Computed values

compound & space group & theory & result \\
\hline
ZrWN2 & P-6 & PBEsol & cell volume V 137.4 Å³; number of formula units Z 3 \\
Ag4In3Sn3 & P2/c & HSE06 & cell volume V (Z = 2) 480.8 Å³; volume per atom 24.04 Å³ \\
Ca$_{2}$IrCdC & P4/mmm & PET-OMat-S (machine-learned potential) & cell volume V 104.3 Å³; number of atoms in the cell 5 \\
Ir$_{4}$In$_{3}$Sn$_{3}$ & P2/m & LDA & cell volume V (Z = 1) 191.5 Å³ \\
La$_{2}$W$_{2}$O$_{9}$ & P2$_{1}$/c & r2SCAN & cell volume V (Z = 4) 692.1 Å³ \\
LaFeSi$_{3}$ & Fmm2 & PET-OMat-S (machine-learned potential) & cell volume V (20 atoms) 342.1 Å³ \\
B2CTe & P3m1 & rev-vdW-DF2 & cell volume V (Z = 1) 51.25 Å³; volume per atom 12.81 Å³ \\
SrCd$_{2}$I$_{6}$ & P$\bar{3}$1m & r2SCAN+rVV10 & cell volume V (9 atoms) 353.7 Å³; volume per atom 39.30 Å³ \\
Sr$_{2}$NiAu & P6$_{3}$/mmc & r2SCAN+rVV10 & cell volume V 254.3 Å³; number of atoms in the cell 8 \\
RuNi & P4/mmm & PBE & cell volume V (Z = 1) 24.78 Å³ \\
ZrVSi & P4/nmm & PBE & cell volume V (6 atoms) 98.37 Å³ \\
FrAmO2 & P63/mmc & r2SCAN & cell volume V 164.3 Å³; number of formula units Z 2 \\
ZrTi$_{2}$PdSi$_{4}$ & Pm & PBEsol & cell volume V 123.5 Å³; number of formula units Z 1 \\
Mg$_{2}$SnPb$_{3}$As$_{4}$ & Pm & MACE-MPA-0 (machine-learned potential) & cell volume V 265.7 Å³; number of atoms in the cell 10 \\
HoAlGeO & P4/nmm & r2SCAN & cell volume V 139.5 Å³; number of atoms in the cell 8 \\
La$_{3}$FeO & Pm$\bar{3}$m & SevenNet-l3i5 (machine-learned potential) & cell volume V (Z = 1) 125.5 Å³; volume per atom 25.09 Å³ \\
NbICl$_{4}$ & C2/c & r2SCAN+rVV10 & cell volume V 706.3 Å³; number of formula units Z 4 \\
AlGaAs$_{2}$ & Cm & PBEsol+D3 & cell volume V 182.3 Å³; number of formula units Z 2 \\
TaTiSe$_{2}$Te$_{2}$ & P3m1 & LDA & cell volume V (6 atoms) 138.5 Å³ \\
BaSrN2Cl & #2 & r2SCAN-L & cell volume V 215.6 Å³; number of atoms in the cell 10 \\
TaVFe & Imma & HSE06 & cell volume V (12 atoms) 162.1 Å³ \\
AuPO4 & I-4 & HSE06 & cell volume V (12 atoms) 152.0 Å³; volume per atom 12.67 Å³ \\
SrNi$_{4}$Bi$_{12}$ & Im$\bar{3}$ & OFR2 & cell volume V 886.7 Å³; number of atoms in the cell 34 \\
ordered Sn$_{0.125}$Si$_{0.875}$ & P$\bar{4}$3m & GFN1-xTB (tight binding) & cell volume V (8 atoms) 183.7 Å³; volume per atom 22.96 Å³ \\
FePd$_{12}$Sb$_{3}$ & P4/mmm & r2SCAN & cell volume V (16 atoms) 252.6 Å³ \\
Y$_{2}$CoNi$_{2}$P$_{5}$ & Ibam & PBE & cell volume V 593.6 Å³; number of formula units Z 4 \\
MgGeSn$_{4}$O$_{6}$ & P4mm & rev-vdW-DF2 & cell volume V 203.1 Å³; number of formula units Z 1; volume per atom 16.92 Å³ \\
Zn$_{2}$Hg$_{3}$STe$_{4}$ & Cm & r2SCAN & cell volume V 616.1 Å³; number of formula units Z 2 \\
Ag6CdGa & P4/mmm & HSE06 & cell volume V (8 atoms) 142.6 Å³ \\
NbMoSSe$_{3}$ & P3m1 & rVV10 & cell volume V 128.6 Å³; number of atoms in the cell 6 \\
CsCd$_{2}$GaSe$_{4}$ & I$\bar{4}$2m & SevenNet-0 (machine-learned potential) & cell volume V 499.4 Å³; number of formula units Z 2 \\
Li$_{2}$NiGeO$_{4}$ & P2/c & r2SCAN & cell volume V 138.7 Å³; number of atoms in the cell 16 \\